Simulation summary

monoclinic TlY$_5$Te$_5$ (C2/m) by DFT (r2SCAN) (remark: without scattering by electrons; metallic, and in good metals electrons carry most of the heat; the lattice part leaves out scattering by electrons, so may be too high) -> κ$_L$ along a at 300 K (BTE, r2SCAN) 4.11 W/mK, r2SCAN lattice thermal conductivity κ$_L$ in the b direction at 300 K from the phonon Boltzmann equation 8.20 W/mK, c-axis κ$_{lat}$ at 300 K from first-principles Boltzmann transport (r²SCAN) 4.36 W/mK, isotope-pure κ$_{ph}$ at T = 300 K, averaged over directions (BTE, r2SCAN) 5.62 W/mK, lattice thermal conductivity along the most conductive direction at 300 K (r2SCAN) 8.20 W/mK
tetragonal CaCdZn$_2$O$_4$ (I-42m) by DFT (r2SCAN) -> κ$_L$ along a at 300 K (BTE, r2SCAN) 11.32 W/mK, r2SCAN lattice thermal conductivity κ$_L$ in the b direction at 300 K from the phonon Boltzmann equation 11.32 W/mK, c-axis κ$_{lat}$ at 300 K from first-principles Boltzmann transport (r²SCAN) 7.14 W/mK, phonon mean free path at which the normalized cumulative κ$_L$ reaches 0.5 (BTE with r2SCAN, T = 300 K) 35.9 nm, isotope-pure κ$_{ph}$ at T = 300 K, averaged over directions (BTE, r2SCAN) 10.25 W/mK, four-phonon scattering rate of heat-carrying phonons normalized to their total rate at 300 K (Boltzmann equation, r2SCAN functional) 9.0 %
triclinic CaAsP$_2$ (P-1) by DFT (r2SCAN) (remark: without scattering by electrons) -> κ$_L$ along a at 300 K (BTE, r2SCAN) 5.01 W/mK, r2SCAN lattice thermal conductivity κ$_L$ in the b direction at 300 K from the phonon Boltzmann equation 3.09 W/mK, c-axis κ$_{lat}$ at 300 K from first-principles Boltzmann transport (r²SCAN) 4.60 W/mK, isotope-pure κ$_{ph}$ at T = 300 K, averaged over directions (BTE, r2SCAN) 4.16 W/mK, maximum directional lattice thermal conductivity at 300 K from the Boltzmann transport equation with r2SCAN 5.14 W/mK